{"compound": "Cu2MgSiS4 (120) surface", "space_group": "No. 31", "system": "outermost layer CuS, subsurface Mg, S and S", "method": "r2SCAN", "out-of-plane displacement of outer copper atoms (positive away from the slab centre) [Å]": -0.50, "out-of-plane displacement of outer sulfur atoms (positive away from the slab centre) [Å]": 0.03}
{"compound": "NbW5 (110) surface", "space_group": "No. 65", "system": "outermost layer a half-occupied layer of Nb, subsurface W", "method": "r2SCAN", "out-of-plane displacement of outer niobium atoms (positive away from the slab centre) [Å]": -0.17}
{"compound": "NaCl-type gallium(III) nitride (311) surface", "system": "outermost layer a half-occupied layer of N, subsurface Ga", "method": "r2SCAN", "out-of-plane displacement of outer nitrogen atoms (positive away from the slab centre) [Å]": 0.20}
{"compound": "Ba4ErRu3O12 (010) surface", "space_group": "No. 8", "system": "outermost layer a half-occupied layer of O, subsurface a half-occupied layer of O and Ba4ErRu3O4", "method": "r2SCAN", "out-of-plane displacement of outer oxygen atoms (positive away from the slab centre) [Å]": -0.44}
{"compound": "MgZrN2", "space_group": "I41/amd", "system": "(001) surface, ending in N over MgZr", "method": "r2SCAN", "out-of-plane displacement of outer nitrogen atoms (positive away from the slab centre) [Å]": -0.01}
{"compound": "Ca4Ni3C5 (001) surface", "space_group": "No. 12", "system": "outermost layer Ca, subsurface C", "method": "r2SCAN", "out-of-plane displacement of outer calcium atoms (positive away from the slab centre) [Å]": -0.22}
{"compound": "polonium (110) surface", "space_group": "No. 221", "system": "outermost layer a half-occupied layer of Po, subsurface Po", "method": "r2SCAN+rVV10", "out-of-plane displacement of outer polonium atoms (positive away from the slab centre) [Å]": -0.31}
{"compound": "bismuth disulfide (001) surface", "space_group": "No. 4", "system": "outermost layer Bi, subsurface S", "method": "r2SCAN+rVV10", "out-of-plane displacement of outer bismuth atoms (positive away from the slab centre) [Å]": -0.41}
{"compound": "cubic hafnium(IV) nitride (100) surface", "system": "outermost layer a half-occupied layer of Hf, subsurface 2 N", "method": "r2SCAN", "out-of-plane displacement of outer hafnium atoms (positive away from the slab centre) [Å]": -0.18}
{"compound": "FePS (010) surface", "space_group": "No. 14", "system": "outermost layer PS, subsurface 2 Fe", "method": "r2SCAN", "out-of-plane displacement of outer sulfur atoms (positive away from the slab centre) [Å]": 0.04, "out-of-plane displacement of outer phosphorus atoms (positive away from the slab centre) [Å]": -0.07}
{"compound": "LaCuMnSe3", "space_group": "P21/m", "system": "(001) surface, ending in Se over MnSe", "method": "r2SCAN", "out-of-plane displacement of outer selenium atoms (positive away from the slab centre) [Å]": 0.06}
{"compound": "KNdGeS4 (001) surface", "space_group": "No. 4", "system": "outermost layer K, subsurface S", "method": "r2SCAN+rVV10", "out-of-plane displacement of outer potassium atoms (positive away from the slab centre) [Å]": -0.20}
{"compound": "Ag3(NO3)2(N3)", "space_group": "No. 36", "system": "(110) surface plane, outermost layer Ag, subsurface O", "method": "r2SCAN", "out-of-plane displacement of outer silver atoms (positive away from the slab centre) [Å]": -0.51}
{"compound": "Sc5TiN6 (010) surface", "space_group": "No. 12", "system": "outermost layer Sc2N2, subsurface ScTiN2", "method": "r2SCAN", "out-of-plane displacement of outer nitrogen atoms (positive away from the slab centre) [Å]": -0.10, "out-of-plane displacement of outer scandium atoms (positive away from the slab centre) [Å]": -0.11}
{"compound": "hafnium oxysulfide (210) surface", "space_group": "No. 198", "system": "outermost layer O, subsurface OS", "method": "r2SCAN", "out-of-plane displacement of outer oxygen atoms (positive away from the slab centre) [Å]": -0.15}
{"compound": "YRu3Si2 (11-21) surface", "space_group": "No. 191", "system": "outermost layer a half-occupied layer of Ru, subsurface YRu2Si2", "method": "r2SCAN", "out-of-plane displacement of outer ruthenium atoms (positive away from the slab centre) [Å]": -0.47}
{"compound": "Ti2InC", "space_group": "P63/mmc", "system": "(10-10) surface, ending in In (out of Ti2In) over 2 Ti (out of Ti2In) and 2 C", "method": "r2SCAN", "out-of-plane displacement of outer indium atoms (positive away from the slab centre) [Å]": -0.01}
{"compound": "BaCo2(PO4)2 (0001) surface", "space_group": "No. 148", "system": "outermost layer a half-occupied layer of Ba, subsurface O", "method": "r2SCAN+U", "out-of-plane displacement of outer barium atoms (positive away from the slab centre) [Å]": -0.46}
{"compound": "KNd2CuS4", "space_group": "Cmcm", "system": "(100) surface, ending in KNd2CuS4 over KNd2CuS4", "method": "r2SCAN", "out-of-plane displacement of outer potassium atoms (positive away from the slab centre) [Å]": 0.00, "out-of-plane displacement of outer neodymium atoms (positive away from the slab centre) [Å]": -0.23, "out-of-plane displacement of outer copper atoms (positive away from the slab centre) [Å]": -0.47}
{"compound": "Gd2Ti4O11 (001) surface", "space_group": "No. 15", "system": "outermost layer 2 O, subsurface GdTiO", "method": "r2SCAN", "out-of-plane displacement of outer oxygen atoms (positive away from the slab centre) [Å]": 0.03}
{"compound": "pyrochlore La2Hf2O7", "space_group": "Fd-3m", "system": "(110) surface, ending in half a plane of LaHf over 2 O", "method": "r2SCAN", "out-of-plane displacement of outer lanthanum atoms (positive away from the slab centre) [Å]": -0.06, "out-of-plane displacement of outer hafnium atoms (positive away from the slab centre) [Å]": -0.19}
{"compound": "La2Ni7", "space_group": "R-3m", "system": "(0001) surface, ending in half a plane of Ni over La", "method": "r2SCAN", "out-of-plane displacement of outer nickel atoms (positive away from the slab centre) [Å]": -0.33}
{"compound": "CsCl-type TiFe (111) surface", "system": "outermost layer a half-occupied layer of Fe, subsurface Ti", "method": "r2SCAN", "out-of-plane displacement of outer iron atoms (positive away from the slab centre) [Å]": -0.39}
{"compound": "La2IrGa10 (101) surface", "space_group": "No. 139", "system": "outermost layer Ga, subsurface Ga, Ga, Ga and La", "method": "r2SCAN", "out-of-plane displacement of outer gallium atoms (positive away from the slab centre) [Å]": -0.14}